DFT results

When electrons in BaLaCuSe3 (Cmcm) is calculated with r²SCAN + spin-orbit coupling, the Seebeck coefficient at 600 K (doping 1e+18 per cm³) is -533 μV/K, the Seebeck coefficient at 600 K (doping 1e+19 per cm³) is -337 μV/K, the Seebeck coefficient at 600 K (doping 1e+20 per cm³) is -154 μV/K and the Seebeck coefficient at 600 K (doping 1e+21 per cm³) is -41 μV/K.

When holes in the valence band of Cu2 O1 (Fd-3m) is calculated with HSE06 + spin-orbit coupling, the Seebeck coefficient at 600 K (doping 1e+18 per cm³) is 663 μV/K, the Seebeck coefficient at 600 K (doping 1e+19 per cm³) is 466 μV/K, the Seebeck coefficient at 600 K (doping 1e+20 per cm³) is 278 μV/K and the Seebeck coefficient at 600 K (doping 1e+21 per cm³) is 139 μV/K.

We ran r²SCAN + spin-orbit coupling on holes in the valence band of Ba2 Bi1 S5 Sb1 (Cmc2_1) (remark: The undoped crystal's own electrons and holes change the coefficient by 10 μV/K or more up to 10²⁰ per cm³ at 300 K, up to 10²⁰ at 600 K and up to 10²⁰ at 900 K, and the second set's often at heavier doping and lower temperature too. Those values hang on the gap, and on giving electrons and holes the same relaxation time. r2SCAN can close a real gap. HSE06 gives these bands a gap of 0.22 eV) and found that its Seebeck coefficient at 600 K (doping 1e+18 per cm³) is 27 μV/K, its Seebeck coefficient at 600 K (doping 1e+19 per cm³) is 39 μV/K and its Seebeck coefficient at 600 K (doping 1e+20 per cm³) is 112 μV/K.

When holes in the valence band of F8 Sn1 Y2 (C2/m) is calculated with r²SCAN + spin-orbit coupling, the Seebeck coefficient at 600 K (doping 1e+18 per cm³) is 720 μV/K, the Seebeck coefficient at 600 K (doping 1e+19 per cm³) is 521 μV/K, the Seebeck coefficient at 600 K (doping 1e+20 per cm³) is 323 μV/K and the Seebeck coefficient at 600 K (doping 1e+21 per cm³) is 130 μV/K.

When electrons as charge carriers in K4 O4 Si1 (P2_1/c) is calculated with r²SCAN + spin-orbit coupling, the Seebeck coefficient at 600 K (doping 1e+18 per cm³) is -494 μV/K, the Seebeck coefficient at 600 K (doping 1e+19 per cm³) is -298 μV/K and the Seebeck coefficient at 600 K (doping 1e+20 per cm³) is -125 μV/K.

We ran r²SCAN + spin-orbit coupling on holes in Ba2WS5 (I4mm) (remark: The undoped crystal's own electrons and holes change the coefficient by 10 μV/K or more up to 10¹⁸ per cm³ at 600 K and up to 10¹⁹ at 900 K, and the second set's often at heavier doping and lower temperature too. Those values hang on the gap, and on giving electrons and holes the same relaxation time. r2SCAN usually makes a gap too narrow. HSE06 gives these bands a gap of 1.20 eV) and found that its Seebeck coefficient at 600 K (doping 1e+18 per cm³) is 574 μV/K, its Seebeck coefficient at 600 K (doping 1e+19 per cm³) is 403 μV/K, its Seebeck coefficient at 600 K (doping 1e+20 per cm³) is 218 μV/K and its Seebeck coefficient at 600 K (doping 1e+21 per cm³) is 93 μV/K.

We ran r²SCAN + spin-orbit coupling on electrons in YCuOSe (P4/nmm) and found that its Seebeck coefficient at 600 K (doping 1e+18 per cm³) is -431 μV/K, its Seebeck coefficient at 600 K (doping 1e+19 per cm³) is -239 μV/K and its Seebeck coefficient at 600 K (doping 1e+20 per cm³) is -93 μV/K.

When holes in the valence band of trigonal Se (P3_121) is calculated with r²SCAN + spin-orbit coupling (remark: The undoped crystal's own electrons and holes change the coefficient by 10 μV/K or more up to 10¹⁸ per cm³ at 900 K, and the second set's often at heavier doping and lower temperature too. Those values hang on the gap, and on giving electrons and holes the same relaxation time. r2SCAN usually makes a gap too narrow. HSE06 gives these bands a gap of 1.54 eV), the Seebeck coefficient at 600 K (doping 1e+18 per cm³) is 692 μV/K, the Seebeck coefficient at 600 K (doping 1e+19 per cm³) is 494 μV/K, the Seebeck coefficient at 600 K (doping 1e+20 per cm³) is 295 μV/K and the Seebeck coefficient at 600 K (doping 1e+21 per cm³) is 102 μV/K.

We ran HSE06 + spin-orbit coupling on electrons as charge carriers in Ba3 Lu2 O6 (I4/mmm) and found that its Seebeck coefficient at 600 K (doping 1e+18 per cm³) is -604 μV/K, its Seebeck coefficient at 600 K (doping 1e+19 per cm³) is -405 μV/K, its Seebeck coefficient at 600 K (doping 1e+20 per cm³) is -207 μV/K and its Seebeck coefficient at 600 K (doping 1e+21 per cm³) is -43 μV/K.

We ran r²SCAN + spin-orbit coupling on electrons in TeSe3O (P1) (remark: The undoped crystal's own electrons and holes change the coefficient by 10 μV/K or more up to 10¹⁸ per cm³ at 900 K, and the second set's often at heavier doping and lower temperature too. Those values hang on the gap, and on giving electrons and holes the same relaxation time. r2SCAN usually makes a gap too narrow. HSE06 gives these bands a gap of 1.70 eV) and found that its Seebeck coefficient at 600 K (doping 1e+18 per cm³) is -692 μV/K, its Seebeck coefficient at 600 K (doping 1e+19 per cm³) is -494 μV/K, its Seebeck coefficient at 600 K (doping 1e+20 per cm³) is -299 μV/K and its Seebeck coefficient at 600 K (doping 1e+21 per cm³) is -118 μV/K.

When holes in the valence band of ordered BaSe0.8S0.2 (Immm) is calculated with r²SCAN + spin-orbit coupling, the Seebeck coefficient at 600 K (doping 1e+18 per cm³) is 670 μV/K, the Seebeck coefficient at 600 K (doping 1e+19 per cm³) is 472 μV/K, the Seebeck coefficient at 600 K (doping 1e+20 per cm³) is 281 μV/K and the Seebeck coefficient at 600 K (doping 1e+21 per cm³) is 128 μV/K.

When electrons as charge carriers in Ag1 Al1 O4 Si1 (I-4) is calculated with HSE06 + spin-orbit coupling, the Seebeck coefficient at 600 K (doping 1e+18 per cm³) is -485 μV/K, the Seebeck coefficient at 600 K (doping 1e+19 per cm³) is -290 μV/K and the Seebeck coefficient at 600 K (doping 1e+20 per cm³) is -118 μV/K.